tantalum cobalt silicide Ta4Co4Si7 (I4/mmm, no. 139); r2SCAN; cell volume (Z = 4): 764.4 Å³
manganese rhodium lead germanide Mn2Rh4PbGe (P4/nmm, no. 129); r2SCAN; unit cell volume (Z = 2): 237.8 Å³
thallium aluminum fluoride Tl2AlF5 (P4/mmm, no. 123); r2SCAN+rVV10; cell volume: 283.0 Å³; number of atoms in the cell: 16; volume per atom: 17.69 Å³
scandium indium gallium oxide Sc2InGaO6 (R3, no. 146); PBEsol; conventional cell volume (hexagonal axes): 339.6 Å³; number of formula units Z: 3
Na2CuV2F14 (P21); r2SCAN+U+rVV10; unit cell volume (38 atoms): 473.9 Å³
Mn2FePd intermetallic (P4/mmm, no. 123); PBEsol; cell volume (4 atoms): 50.04 Å³
La4Bi3Se (P2/c); r2SCAN+rVV10; unit cell volume (Z = 2): 548.8 Å³
silica (Pna2_1, no. 33); non-SCC DFTB (tight binding); volume of the conventional unit cell (12 atoms): 167.2 Å³
α-gallium germanium telluride; r2SCAN+rVV10; conventional cell volume (hexagonal axes): 499.1 Å³; number of formula units Z: 6; volume per atom: 27.73 Å³
V5InBC (Imm2, no. 44); r2SCAN+D3(BJ); conventional cell volume: 195.2 Å³; number of atoms in the cell: 16
rock-salt europium monoxide; revPBE+D3; volume of the conventional unit cell: 126.6 Å³; number of atoms in the cell: 8
sodium thallium ruthenium oxide Na3Tl2RuO6 (C2/m, no. 12); r2SCAN; cell volume V (Z = 2): 312.7 Å³
Cu3Ni3Sn2 (Fmmm); PBEsol; unit cell volume: 417.2 Å³; number of atoms in the cell: 32
magnesium zirconium nitride Mg2ZrN2 (P-3m1, no. 164); HSE06; unit cell volume (5 atoms): 67.97 Å³
lanthanum cobalt boride LaCo2B2 (I4/mmm, no. 139); OFR2; unit cell volume (Z = 2): 129.5 Å³
Co4BC (Fdd2, no. 43); HISS; volume of the unit cell: 418.1 Å³; number of atoms in the cell: 48
copper tin germanide Cu6SnGe (Pmm2, no. 25); PBE; unit cell volume: 110.4 Å³; number of formula units Z: 1
SrCaMg2Zn2Ge4 (C222, no. 21); PBEsol; unit cell volume: 415.5 Å³; number of formula units Z: 2
ordered Cd0.5Zn0.5O (P3m1, no. 156); PET-OMat-S+D3(BJ) (machine-learned potential); unit cell volume: 171.4 Å³; number of atoms in the cell: 12; volume per atom: 14.28 Å³
mercury indium selenide HgInSe (P-6m2, no. 187); PBEsol; volume of the unit cell (Z = 2): 184.8 Å³
vanadium arsenide (P6_3/mmc, no. 194); PBE; cell volume (Z = 2): 61.05 Å³
sodium strontium lanthanum telluride NaSr2LaTe4 (P2/m, no. 10); MS0; cell volume V: 290.0 Å³; number of formula units Z: 1
C11H8AuCl2N (Cc); r2SCAN+rVV10; conventional cell volume: 1033 Å³; number of atoms in the cell: 92
Zr2InMg (P4/mmm); HSE06; unit cell volume: 88.90 Å³; number of atoms in the cell: 4